Simulation summary

Within DFT (LDA), Sn2Ge5Si5 (#156) (uniaxial [11-20] strain of +2%) is found to have a V/N of 23 Å³ per atom.